Computed values

Cs2HgBr (space group Cmcm, no. 63)
functional: r2SCAN
formation energy: -1.16 eV/atom

Ru/Ge(111) contact
functional: r2SCAN
interface energy: 0.877 J/m²